Calculated properties

According to r2SCAN, Tc3Ni in Pm-3m, No. 221 has a unit-cell volume of 52.92 Å³ and a number of formula units Z of 1.

According to PBEsol, Cs2MgCdSbAs in I2_12_12_1, No. 24 has a volume of the unit cell of 791.3 Å³ and a number of formula units Z of 4.

At the LDA level, trimanganese silicide in Fm-3m, No. 225 shows a cell volume V of 165.7 Å³ and a number of formula units Z of 4.

According to HSE06, Pt6InSi in P4/mmm, No. 123 has a unit cell volume (8 atoms) of 122.0 Å³ and a volume per atom of 15.25 Å³.

According to r2SCAN, Mg2(BO3)F in Pnma, No. 62 has a volume of the conventional unit cell of 269.6 Å³, a number of formula units Z of 4 and a volume per atom of 9.630 Å³.

According to PBEsol, Mn2Ru5RhGa4 in Cm (remark: not the ground state) has a volume of the unit cell (Z = 2) of 315.4 Å³ and a volume per atom of 13.14 Å³.

According to PBEsol, HfZr3SnO10 in R3m, No. 160 has a conventional cell volume (hexagonal axes, Z = 3) of 486.9 Å³.

According to PBE, RuCo4Si10 in Immm, No. 71 has a conventional cell volume of 398.9 Å³ and a number of formula units Z of 2.

At the PBEsol level, alpha-boron shows a cell volume V (hexagonal axes, 36 atoms) of 256.9 Å³ and a volume per atom of 7.136 Å³.

At the PBE level, Mg4Hg3O7 in R-3m, No. 166 shows a cell volume (hexagonal axes) of 495.6 Å³ and a number of atoms in the cell of 42.

At the r2SCANh level, Ba2MgMoO6 in Fm-3m shows a cell volume V of 526.5 Å³ and a number of atoms in the cell of 40.

According to r2SCAN, Hf3Sn in Pm-3m, No. 221 has a unit cell volume (4 atoms) of 86.10 Å³.

According to r2SCAN, antifluorite dipotassium oxide has a unit cell volume (Z = 4) of 257.7 Å³.

At the r2SCAN level, Sb5Te4 in P-3m1, No. 164 shows a volume of the conventional unit cell (9 atoms) of 291.0 Å³.

At the r2SCAN+rVV10 level, Ba3BiP in P2_1/c, No. 14 shows a unit cell volume (Z = 4) of 806.4 Å³.

At the SevenNet-l3i5 (machine-learned potential) level, SrCaPb2O6 in I-42m shows a conventional cell volume (20 atoms) of 299.2 Å³ and a volume per atom of 14.96 Å³.